First-principles data

With DFT-r2SCAN, we obtain for Sc9InAl2 in P4/mmm a N_3d(E_F) of Sc in states/(eV·Sc atom) of 0.76, a N_5s(E_F) of In in states/(eV·In atom) of 0.003, a N_5p(E_F) of In in states/(eV·In atom) of 0.15 and a N_3p(E_F) of Al in states/(eV·Al atom) of 0.17. With DFT-r2SCAN, we obtain for tetragonal AgPd3Mn2 in P4/mmm, #123 a N_3d(E_F) of Mn in states/(eV·Mn atom) of 0.14, a N_4d(E_F) of Pd in states/(eV·Pd atom) of 0.093 and a N_4d(E_F) of Ag in states/(eV·Ag atom) of 0.064. With r2SCAN+rVV10, we obtain for monoclinic CeSr2Tl3Se6 in C2/m, #12 a N_6s(E_F) of Tl in states/(eV·Tl atom) of 0.51, a N_6p(E_F) of Tl in states/(eV·Tl atom) of 0.023, a N_4d(E_F) of Sr in states/(eV·Sr atom) of 0.13, a N_5d(E_F) of Ce in states/(eV·Ce atom) of 0.16, a N_4f(E_F) of Ce in states/(eV·Ce atom) of 1.18 and a N_4p(E_F) of Se in states/(eV·Se atom) of 0.59. With DFT-r2SCAN, we obtain for orthorhombic SnCu5La12 in Immm, #71 a N_5d(E_F) of La in states/(eV·La atom) of 1.06, a N_4f(E_F) of La in states/(eV·La atom) of 0.098, a N_3d(E_F) of Cu in states/(eV·Cu atom) of 0.13, a N_5s(E_F) of Sn in states/(eV·Sn atom) of 0.020 and a N_5p(E_F) of Sn in states/(eV·Sn atom) of 0.24. With DFT-r2SCAN, we obtain for SrPdIn4 in Cmcm a N_4d(E_F) of Sr in states/(eV·Sr atom) of 0.34, a N_4d(E_F) of Pd in states/(eV·Pd atom) of 0.17, a N_5s(E_F) of In in states/(eV·In atom) of 0.069 and a N_5p(E_F) of In in states/(eV·In atom) of 0.30. Calculations on orthorhombic Sn4Au3As in Cmmm, #65 with DFT-r2SCAN yield a N_5d(E_F) of Au in states/(eV·Au atom) of 0.081, a N_5s(E_F) of Sn in states/(eV·Sn atom) of 0.089, a N_5p(E_F) of Sn in states/(eV·Sn atom) of 0.47, a N_4s(E_F) of As in states/(eV·As atom) of 0.034 and a N_4p(E_F) of As in states/(eV·As atom) of 0.42. With DFT-r2SCAN, we obtain for tetragonal ZnTiSc2 in P4/mmm, #123 a N_3d(E_F) of Sc in states/(eV·Sc atom) of 0.61, a N_3d(E_F) of Ti in states/(eV·Ti atom) of 0.53 and a N_3d(E_F) of Zn in states/(eV·Zn atom) of 0.010. Calculations on monoclinic BiNiZr2 in P21/m, #11 with DFT-r2SCAN yield a N_4d(E_F) of Zr in states/(eV·Zr atom) of 0.89, a N_3d(E_F) of Ni in states/(eV·Ni atom) of 0.53, a N_6s(E_F) of Bi in states/(eV·Bi atom) of 0.007 and a N_6p(E_F) of Bi in states/(eV·Bi atom) of 0.12. With DFT-r2SCAN, we obtain for monoclinic IrRhGe4 in C2/c, #15 a N_4d(E_F) of Rh in states/(eV·Rh atom) of 0.29, a N_5d(E_F) of Ir in states/(eV·Ir atom) of 0.34, a N_4s(E_F) of Ge in states/(eV·Ge atom) of 0.061 and a N_4p(E_F) of Ge in states/(eV·Ge atom) of 0.33. With DFT-r2SCAN, we obtain for MgHfPtCu in F-43m a N_5d(E_F) of Hf in states/(eV·Hf atom) of 1.12, a N_5d(E_F) of Pt in states/(eV·Pt atom) of 0.22 and a N_3d(E_F) of Cu in states/(eV·Cu atom) of 0.16. Calculations on orthorhombic In8Ag2Cu3 in Cmmm, #65 with DFT-r2SCAN yield a N_3d(E_F) of Cu in states/(eV·Cu atom) of 0.088, a N_4d(E_F) of Ag in states/(eV·Ag atom) of 0.053, a N_5s(E_F) of In in states/(eV·In atom) of 0.12 and a N_5p(E_F) of In in states/(eV·In atom) of 0.30. With r2SCAN+rVV10, we obtain for TaS2 in R-3m a N_5d(E_F) of Ta in states/(eV·Ta atom) of 1.02 and a N_3p(E_F) of S in states/(eV·S atom) of 0.18. With DFT-r2SCAN, we obtain for ScMg4Pd15 in P4/mmm a N_3d(E_F) of Sc in states/(eV·Sc atom) of 0.51 and a N_4d(E_F) of Pd in states/(eV·Pd atom) of 0.92. With DFT-r2SCAN, we obtain for Sr2Pd2Ag in Immm a N_4d(E_F) of Sr in states/(eV·Sr atom) of 0.30, a N_4d(E_F) of Pd in states/(eV·Pd atom) of 0.11 and a N_4d(E_F) of Ag in states/(eV·Ag atom) of 0.037. Calculations on orthorhombic ZnZr5 in Cmmm, #65 with DFT-r2SCAN yield a N_4d(E_F) of Zr in states/(eV·Zr atom) of 0.89 and a N_3d(E_F) of Zn in states/(eV·Zn atom) of 0.011. With DFT-r2SCAN, we obtain for cubic Ga6Rh7La4 in Im-3m, #229 a N_5d(E_F) of La in states/(eV·La atom) of 0.38, a N_4f(E_F) of La in states/(eV·La atom) of 0.051, a N_4d(E_F) of Rh in states/(eV·Rh atom) of 0.36, a N_4s(E_F) of Ga in states/(eV·Ga atom) of 0.025 and a N_4p(E_F) of Ga in states/(eV·Ga atom) of 0.53. With DFT-r2SCAN, we obtain for MgIr4Al3 in P4/mmm a N_5d(E_F) of Ir in states/(eV·Ir atom) of 0.15 and a N_3p(E_F) of Al in states/(eV·Al atom) of 0.085. Calculations on tetragonal PtLi4 in I4/m, #87 with DFT-r2SCAN yield a N_5d(E_F) of Pt in states/(eV·Pt atom) of 0.11. With DFT-r2SCAN, we obtain for Hf6RuZn5 in Cmmm a N_5d(E_F) of Hf in states/(eV·Hf atom) of 0.29, a N_4d(E_F) of Ru in states/(eV·Ru atom) of 0.26 and a N_3d(E_F) of Zn in states/(eV·Zn atom) of 0.005. With DFT-r2SCAN, we obtain for monoclinic Ga4Ba3Ge2 in C2/m, #12 a N_5d(E_F) of Ba in states/(eV·Ba atom) of 0.61, a N_4s(E_F) of Ga in states/(eV·Ga atom) of 0.018, a N_4p(E_F) of Ga in states/(eV·Ga atom) of 0.27, a N_4s(E_F) of Ge in states/(eV·Ge atom) of 0.017 and a N_4p(E_F) of Ge in states/(eV·Ge atom) of 0.17. With r2SCAN+rVV10, we obtain for hexagonal Ta2TeSe3 in P-6m2, #187 a N_5d(E_F) of Ta in states/(eV·Ta atom) of 0.94, a N_5s(E_F) of Te in states/(eV·Te atom) of 0.007, a N_5p(E_F) of Te in states/(eV·Te atom) of 0.37 and a N_4p(E_F) of Se in states/(eV·Se atom) of 0.12. Calculations on tetragonal Ir6MoHf in P4/mmm, #123 with DFT-r2SCAN yield a N_5d(E_F) of Hf in states/(eV·Hf atom) of 0.12, a N_4d(E_F) of Mo in states/(eV·Mo atom) of 0.28 and a N_5d(E_F) of Ir in states/(eV·Ir atom) of 0.33. With DFT-r2SCAN, we obtain for tetragonal ZnIr3La2Ge4 in P-4m2, #115 a N_5d(E_F) of La in states/(eV·La atom) of 0.64, a N_4f(E_F) of La in states/(eV·La atom) of 0.093, a N_5d(E_F) of Ir in states/(eV·Ir atom) of 0.66, a N_3d(E_F) of Zn in states/(eV·Zn atom) of 0.019, a N_4s(E_F) of Ge in states/(eV·Ge atom) of 0.030 and a N_4p(E_F) of Ge in states/(eV·Ge atom) of 0.40. Calculations on tetragonal Zn4LaGe3 in P4/mmm, #123 with DFT-r2SCAN yield a N_5d(E_F) of La in states/(eV·La atom) of 0.35, a N_4f(E_F) of La in states/(eV·La atom) of 0.13, a N_3d(E_F) of Zn in states/(eV·Zn atom) of 0.007, a N_4s(E_F) of Ge in states/(eV·Ge atom) of 0.023 and a N_4p(E_F) of Ge in states/(eV·Ge atom) of 0.18. With DFT-r2SCAN, we obtain for CaAg2 in Imma a N_3d(E_F) of Ca in states/(eV·Ca atom) of 0.36 and a N_4d(E_F) of Ag in states/(eV·Ag atom) of 0.026. Calculations on rhombohedral PaLa3Rb4Te8 in R-3m, #166 with r2SCAN+rVV10 yield a N_5d(E_F) of La in states/(eV·La atom) of 0.59, a N_4f(E_F) of La in states/(eV·La atom) of 0.039, a N_6d(E_F) of Pa in states/(eV·Pa atom) of 0.61, a N_5f(E_F) of Pa in states/(eV·Pa atom) of 2.17, a N_5s(E_F) of Te in states/(eV·Te atom) of 0.003 and a N_5p(E_F) of Te in states/(eV·Te atom) of 0.039. With DFT-r2SCAN, we obtain for hexagonal Ga2CoSc6 in P-62m, #189 a N_3d(E_F) of Sc in states/(eV·Sc atom) of 0.60, a N_3d(E_F) of Co in states/(eV·Co atom) of 0.19, a N_4s(E_F) of Ga in states/(eV·Ga atom) of 0.016 and a N_4p(E_F) of Ga in states/(eV·Ga atom) of 0.26. With DFT-r2SCAN, we obtain for La3Pt8Ga in R3m a N_5d(E_F) of La in states/(eV·La atom) of 0.60, a N_4f(E_F) of La in states/(eV·La atom) of 0.082, a N_5d(E_F) of Pt in states/(eV·Pt atom) of 0.34, a N_4s(E_F) of Ga in states/(eV·Ga atom) of 0.070 and a N_4p(E_F) of Ga in states/(eV·Ga atom) of 0.80. Calculations on Ag3Br3Cl2 in Cm with r2SCAN+rVV10 yield a N_4d(E_F) of Ag in states/(eV·Ag atom) of 0.15, a N_4p(E_F) of Br in states/(eV·Br atom) of 0.23 and a N_3p(E_F) of Cl in states/(eV·Cl atom) of 0.12. With DFT-r2SCAN, we obtain for orthorhombic Ga3Cu2Zr in Cmmm, #65 a N_4d(E_F) of Zr in states/(eV·Zr atom) of 0.74, a N_3d(E_F) of Cu in states/(eV·Cu atom) of 0.12, a N_4s(E_F) of Ga in states/(eV·Ga atom) of 0.036 and a N_4p(E_F) of Ga in states/(eV·Ga atom) of 0.23. With r2SCAN+rVV10, we obtain for Nb3WTe7Se in R3m a N_4d(E_F) of Nb in states/(eV·Nb atom) of 0.80, a N_5d(E_F) of W in states/(eV·W atom) of 0.089, a N_5s(E_F) of Te in states/(eV·Te atom) of 0.006, a N_5p(E_F) of Te in states/(eV·Te atom) of 0.14 and a N_4p(E_F) of Se in states/(eV·Se atom) of 0.060. With DFT-r2SCAN, we obtain for rhombohedral CoSbS2 in R-3m, #166 a N_3d(E_F) of Co in states/(eV·Co atom) of 0.092, a N_5s(E_F) of Sb in states/(eV·Sb atom) of 0.050, a N_5p(E_F) of Sb in states/(eV·Sb atom) of 0.37 and a N_3p(E_F) of S in states/(eV·S atom) of 0.042.